BaMoBiO6 [P312], on the lattice of BaMoSbO6 by PBEsol -> density of states within about 0.2 eV of the Fermi energy 0.336 states/eV per atom
CuAl4Si [R-3m], on the lattice of PtAl4Si by HSE06 (remark: doubtful: the k-mesh, or the interpolation on it, may be too coarse) -> density of states within about 0.2 eV of the Fermi energy 0.288 states/eV per atom
CoIr5Si3 [I-4m2] by PBEsol+SOC -> density of states within about 0.2 eV of the Fermi energy 0.936 states/eV per atom, maximum magnitude of the site-projected orbital moment 0.025 μB
PdSnF6 [R-3], +1.5% biaxial strain in the (0001) plane by mBEEF -> density of states within about 0.2 eV of the Fermi energy 0.756 states/eV per atom, ΔE vs. the undeformed cell -0.336 meV per atom, avg. in-plane stress (+ = tension) 0.248 GPa
TiTa2W3 [Cmm2] by PBEsol -> density of states within about 0.2 eV of the Fermi energy 0.975 states/eV per atom, modulus of rigidity (Hill average) 79.94 GPa, VRH Young's modulus 215.2 GPa, isotropically averaged Drude plasma energy 5.877 eV, directionally averaged resistivity–mean free path product 7.611 10⁻¹⁶ Ω m², νH 0.346
La2PtAg [P4/mmm], on the lattice of Y2PtAg by HISS -> density of states within about 0.2 eV of the Fermi energy 0.799 states/eV per atom, mean Fermi speed 5.599 10⁵ m/s
Cu2PdZn4 [I4/mmm], on the lattice of Ir2PdZn4 by LDA -> density of states within about 0.2 eV of the Fermi energy 0.361 states/eV per atom
Sc2Mg [Cmcm] by r2SCAN+SOC -> density of states within about 0.2 eV of the Fermi energy 1.313 states/eV per atom
Ca4Zn [I4/m], on the lattice of Sr4Zn by HSEsol -> density of states within about 0.2 eV of the Fermi energy 0.925 states/eV per atom
CaPb3 [Pm-3m] by PBEsol (remark: doubtful) -> density of states within about 0.2 eV of the Fermi energy 0.496 states/eV per atom, mean Fermi speed 4.919 10⁵ m/s
CoCu2Al8 [C2/m], (001) surface, 5.0 Å film by HSE06 -> density of states within about 0.2 eV of the Fermi energy 0.308 states/eV per atom
Li2TaBiSe6 [R-3] by LDA (remark: doubtful) -> density of states within about 0.2 eV of the Fermi energy 0.704 states/eV per atom
Ag3Cu2NiIn2 [R3m], at 20 GPa by PBEsol -> density of states within about 0.2 eV of the Fermi energy 0.278 states/eV per atom
CeFeGe3 [I4mm], at 2.5 GPa by PBEsol (remark: doubtful: the average over energy may be far from the value at the Fermi level itself, and can even change the other way) -> density of states within about 0.2 eV of the Fermi energy 1.018 states/eV per atom
SrAgZnGa [R3m] by HSE06 -> density of states within about 0.2 eV of the Fermi energy 0.420 states/eV per atom, mean Fermi speed 6.534 10⁵ m/s
Ta2NbC2 [C2/c] by HSE06 -> density of states within about 0.2 eV of the Fermi energy 0.289 states/eV per atom
Zr2CuAs4 [P-4m2], -1.5% biaxial strain in the (001) plane by r2SCAN+SOC -> density of states within about 0.2 eV of the Fermi energy 0.205 states/eV per atom, ΔE vs. the undeformed cell 5.010 meV per atom, avg. in-plane stress (+ = tension) -2.873 GPa
CaPdMg6 [P4/mmm] by rMGGAC -> density of states within about 0.2 eV of the Fermi energy 0.525 states/eV per atom
ZrNiBi [F-43m], (110) surface, 4.4 Å film by r2SCAN -> density of states within about 0.2 eV of the Fermi energy 1.560 states/eV per atom
LaY2NC2 [P-3m1], +1% biaxial strain in the (0001) plane by AM05 -> density of states within about 0.2 eV of the Fermi energy 1.069 states/eV per atom, ΔE vs. the undeformed cell 2.504 meV per atom, avg. in-plane stress (+ = tension) 2.182 GPa
W2Ru [I4/mmm] by LDA -> density of states within about 0.2 eV of the Fermi energy 1.080 states/eV per atom, mean Fermi speed 4.457 10⁵ m/s
Pt2AuIn [P4/mmm] by PBEsol -> density of states within about 0.2 eV of the Fermi energy 0.178 states/eV per atom, mean Fermi speed 5.061 10⁵ m/s
ZrNbSi2Bi2 [P4mm], +2.4% uniaxial strain along [001] by mBEEF -> density of states within about 0.2 eV of the Fermi energy 0.289 states/eV per atom, ΔE vs. the undeformed cell 4.486 meV per atom, σ_uniaxial (tensile > 0) 3.078 GPa
RbTcF6 [Fm-3m], +3% biaxial strain in the (110) plane by PBEsol (remark: doubtful: the average over energy may be far from the value at the Fermi level itself, and can even change the other way) -> density of states within about 0.2 eV of the Fermi energy 2.074 states/eV per atom